Calculated properties

Formula, Space group, Case, Method, Grain-interior phonon thermal conductivity parallel to a at 100 nm grain size [W/(m K)], "Single-grain lattice thermal conductivity κ_l (b axis, 100 nm grain) [W/(m K)]", Lattice thermal conductivity κ_L of an individual 100 nm crystallite along the c axis [W/(m K)]
Ba3Te2O9, P63/mmc, at 600 K, r²SCAN, 1.1, 1.1, 1.2